Formula  Space group  System  Method  Remark  Calculated bandgap [eV]  lab value
delafossite copper indium oxide  -  -  DFT-PBE  -  0.25  -
trigonal scandium indium aluminum nitride ScInAlN₃  P3m1  -1.5% strain applied along the [11̄00] axis  vdW-DF-cx  -  1.61  -
CAtN  R3m  -  TASK  -  4.82  -
tetragonal zircon BiVO4  I41/amd  -  DFT (r2SCAN)  -  2.86  -
TiPdCu2  Pmmn  -  DFT (LDA)  -  0.00  -
orthorhombic zinc tin oxide Zn₄SnO₅  Pmn2₁  -  r²SCAN+rVV10  -  1.68  -
orthorhombic tungsten titanium silicide WTi₂Si₆  C222  at the lattice parameters of WMo₂Si₆  hybrid DFT (HSE06)  -  0.00  -
orthorhombic lithium calcium iodide Li₂CaI₄  Cmmm  -  hybrid DFT (HSE06)  -  4.83  -
Ca2InNbO6  P21/c  -  GW (G0W0 from r²SCAN)  -  5.53  -
monoclinic iron tantalum sulfide FeTa₂S₆  C2/m  -  r²SCAN+rVV10  -  0.00  -
trigonal hafnium titanium tin sulfide HfTi₂SnS₈  P3m1  -  HSE06+D3  -  1.20  -
(111)-oriented L12 Cu₃Zn surface  -  6.3-Å-thick slab  hybrid DFT (HSE06)  -  0.00  -
orthorhombic CH₅BN₂S  Pnma  -  hybrid DFT (HSE06)  -  5.03  -
monoclinic ordered ScOI₀.₇₅Br₀.₂₅  Cm  -  r²SCAN+D3(BJ)  -  2.30  -
C2H16N2Na4O16P4Zn  P-1  -  hybrid DFT (HSE06)  -  6.65  -
orthorhombic strontium lanthanum palladium germanide SrLa₂Pd₄Ge₄  Immm  -  DFT (r2SCAN)  -  0.00  -
orthorhombic silver copper fluoride Ag₂CuF₄  Cmce  biaxial ε∥ = -0.5%, (001) plane  hybrid DFT (HSE06)  doubtful: the step to a band edge, which was taken from another method's bands, may not hold here  2.57  -
AuBr3  P-1  at 1.5 GPa  DFT (LDA)  doubtful: the gap is so narrow that the bands may be crossed or inverted  0.11  -
trigonal SrRhO₆Br  P312  at the lattice parameters of SrRhO₆I  M11-L  -  1.51  -
triclinic Hg₆TeSe₅  P1  at the lattice parameters of Cd₆TeSe₅  HSE12s  -  0.93  -
monoclinic barium gallium tin arsenide Ba₂GaSnAs  P2₁/m  -  hybrid DFT (HSE06)  -  0.22  -
orthorhombic Mn-Pt-Au compound Mn₂Pt₃Au₃  Pmmm  -  DFT (LDA)  -  0.00  -
monoclinic Nd₃Ti₃O₈Se₂  P2₁/m  -  r²SCAN+U  4f levels left out  0.98  -
monoclinic Ba-Pd-Pt-In compound Ba₈Pd₂PtIn  P2/m  -  DFT (r2SCAN)  -  0.00  -
ZrMo2O8  C2/c  -  DFT (r2SCAN)  -  3.32  -
rock-salt barium sulfide  -  -  TASK  -  3.66  band gap 3.78 eV (rock salt, indirect)
Mn6N  P-31m  +1.6% biaxial strain in the (0001) plane, other dimensions held  DFT (r2SCAN)  -  0.00  -
monoclinic lithium chromium bromide LiCrBr₄  P2/m  -  hybrid DFT (HSE06)  -  2.47  -
tetragonal Fe-Pd-Au compound FePd₅Au₂  I4/mmm  -  DFT (r2SCAN)  -  0.00  -
RbSrInCl6  P-31c  -  hybrid DFT (HSE06)  -  5.34  -
(100)-oriented tetragonal Ca-Pt-Cu-Ga compound CaPtCuGa₂ surface  I4̄m2  6.2-Å-thick slab  hybrid DFT (HSE06)  -  0.00  -
orthorhombic GeIrO₃  Pmma  -  DFT (r2SCAN)  -  0.00  -